Computed values

compound & space group & theory & result \\
\hline
strontium magnesium oxide Sr$_2$Mg$_3$O$_5$ & Pmmn, no. 59 & DFT-r2SCAN & theoretical density 4.29 g/cm3; decomposition energy ΔE$_d$ (compound minus competing phases) 70 meV/atom; cohesion energy 5.20 eV per atom \\
ScTa(PO$_4$)$_2$(SO$_4$) & Cc, no. 9 & r2SCAN with independent particles and HSE06's gap, at long wavelengths & static birefringence Δn (IPA) 0.011; n(0) (IPA) 1.68 \\